Calculated properties

With DFT (r2SCAN), we obtain for Cu5 Pt2 Rh1 (I4/mmm) a conventional cell volume of 205.6 Å³ and a number of formula units Z of 2.

With rVV10, we obtain for S5 Sn1 Te1 W2 (Cm) a volume of the unit cell (Z = 2) of 406.0 Å³.